With r2SCAN meta-GGA, we obtain for KBaPuO4 (I4mm) a magnetic moment per formula unit of 0.00 μB.
With rev-vdW-DF2+SOC, we obtain for Hf3VTe8 (No. 166) (remark: doubtful) a total spin moment of 0.00 μB/formula unit.
With r2SCAN meta-GGA, we obtain for SrHgCdF6 (No. 174) a magnetic moment of 0.00 μB/formula unit.
With DFT (PBE), we obtain for Ti4V4CN7 (No. 38) (remark: doubtful; another spin order may be lower) a total magnetic moment of 1.81 μB per formula unit.
Calculations on ScHS2 (No. 36) with vdW-DF3-opt2 yield a net magnetic moment of 0.00 μB per formula unit.
Calculations on AgCuCoSn (No. 160) with DFT (PBEsol) (remark: another spin order may be lower) yield a total spin moment of 1.15 μB/formula unit.
Calculations on CdFe2Te4 (Pmn21) with r2SCAN meta-GGA yield a net magnetic moment of 0.00 μB per formula unit.
With rev-vdW-DF2, we obtain for VMo2TaSe8 (No. 156) (remark: another spin order may be lower) a total spin moment per formula unit of 0.87 μB.
Calculations on vanadium(II) fluoride (No. 164) with r2SCAN+rVV10 yield a net magnetic moment of 0.00 μB per formula unit.
With r2SCAN meta-GGA, we obtain for La4Co2Pd (No. 122) a magnetic moment of 0.00 μB/formula unit.
With r2SCAN+U, we obtain for Ni2CoV3(PO4)6 (R3) (remark: the magnetic order is undecided) a total magnetic moment per formula unit of 4.00 μB.
Calculations on TiTa3N4 (No. 221) with r2SCAN meta-GGA yield a net moment per formula unit of 0.00 μB.
With r2SCAN meta-GGA, we obtain for HfAg2 (No. 139) a magnetic moment per formula unit of 0.35 μB.
Calculations on FeCo4Ni (No. 174) with r2SCAN meta-GGA yield a net magnetic moment of 10.40 μB per formula unit.
With DFT (PBEsol), we obtain for copper sulfate (No. 31) (remark: another spin order may be lower) a total magnetic moment per formula unit of 0.66 μB.
Calculations on Sc5W2AlB8C2 (No. 187) with r2SCAN+rVV10 yield a total spin moment of 0.00 μB per formula unit.